DFT results

We ran DFT (r2SCAN) on β-AgGaO2 and found that its unit-cell volume is 218.1 Å³ and its number of formula units Z is 4.
When NiSi in Pmmn is calculated with AM05, the volume of the conventional unit cell is 44.74 Å³ and the number of formula units Z is 2.
We ran r2SCAN+rVV10 on LiBiO2 in P-3m1, No. 164 and found that its unit cell volume (8 atoms) is 110.1 Å³.
We ran r2SCAN+D3 on SrGa2S4 in Fddd, No. 70 and found that its unit cell volume (Z = 32) is 5197 Å³.
When MgHg2ZnS4 in P3m1, No. 156 is calculated with PET-MAD-S 1.6 (machine-learned potential), the unit cell volume (8 atoms) is 188.4 Å³ and the volume per atom is 23.55 Å³.
We ran DFT (r2SCAN) on Mn5Fe5Ga2 in C2/m and found that its unit cell volume (24 atoms) is 313.0 Å³.
When AlSbTeS2 in Cmc21 is calculated with optB88-vdW, the unit cell volume (Z = 4) is 539.6 Å³ and the volume per atom is 26.98 Å³.
When YZn2In in Cmcm, No. 63 is calculated with DFT (PBEsol), the cell volume V (16 atoms) is 313.7 Å³.
We ran DFT (r2SCAN) on Y3Sc2Al3O12 in Ia-3d and found that its unit cell volume is 1875 Å³, its number of formula units Z is 8 and its volume per atom is 11.72 Å³.
When LaLuNb2S8 in I-4, No. 82 is calculated with PET-OMAD-S (machine-learned potential), the unit cell volume is 542.5 Å³, the number of atoms in the cell is 24 and the volume per atom is 22.60 Å³.
When LaFeNiSi2 in I-4m2 is calculated with DFT (PBEsol), the cell volume V is 157.5 Å³, the number of formula units Z is 2 and the volume per atom is 15.75 Å³.
When Cs2MgI4 in I4/mmm, No. 139 is calculated with PET-MAD-S 1.6 (machine-learned potential), the volume of the conventional unit cell (Z = 2) is 653.7 Å³.
When La4Rh2Br3 in R-3m, No. 166 is calculated with r2SCAN+D4, the cell volume (hexagonal axes) is 822.7 Å³, the number of atoms in the cell is 27 and the volume per atom is 30.47 Å³.
When BiGaO3 in Pc, No. 7 is calculated with DFT (r2SCAN), the volume of the conventional unit cell is 130.5 Å³ and the number of formula units Z is 2.
When Pb2TeSe4S2 in C2, No. 5 is calculated with r2SCAN+rVV10, the unit cell volume is 474.4 Å³, the number of formula units Z is 2 and the volume per atom is 26.35 Å³.
When SnIrO4 in P21/c, No. 14 is calculated with DFT (r2SCAN), the volume of the unit cell is 136.9 Å³ and the number of formula units Z is 2.
We ran r2SCAN+rVV10 on PdScTe3 in Cm, No. 8 and found that its volume of the conventional unit cell is 4237 Å³ and its number of formula units Z is 32.
When HfCoGe in Pnma, No. 62 is calculated with PET-OMat-S (machine-learned potential), the cell volume V (Z = 4) is 182.5 Å³.
When Ba4GeS5 in I4 is calculated with vdW-DF-cx, the unit-cell volume (Z = 2) is 609.4 Å³.
When Ta5TiC3N3 in Imm2, No. 44 is calculated with PET-OMat-S (machine-learned potential), the unit cell volume is 282.6 Å³, the number of formula units Z is 2 and the volume per atom is 11.78 Å³.
When Sc3InN4 in C2/m, No. 12 is calculated with DFT (PBE), the volume of the conventional unit cell is 190.6 Å³ and the number of formula units Z is 2.
When LaY7O12 in C2/c is calculated with hybrid DFT (HSE06), the unit cell volume is 1218 Å³ and the number of formula units Z is 4.
When CoCu3Al2 in C2/m, No. 12 is calculated with PET-OMat-S (machine-learned potential), the volume of the conventional unit cell (12 atoms) is 153.8 Å³.
When LiNbS3 in R-3c is calculated with MACE-MPA-0 (machine-learned potential), the volume of the conventional unit cell (hexagonal axes) is 599.5 Å³, the number of formula units Z is 6 and the volume per atom is 19.98 Å³.